Crystal  Symmetry  Functional  E<sub>hull</sub> [meV atom⁻¹]  Cohesive energy E<sub>c</sub> [eV/atom]  D(E<sub>F</sub>) [per eV per atom]  Bare Sommerfeld coefficient [mJ/(mol K²)]  Density ρ [g/cm^3]  Energy of formation including the spin-orbit interaction [eV/atom]
Cs2AgAmI6  Fm-3m  r2SCAN+rVV10  19  2.93  0.32  7.5  5.22  -1.318
Ti2IrPdCu2Al2  P-4m2  r²SCAN  25  5.09  0.57  10.64  8.49  -0.643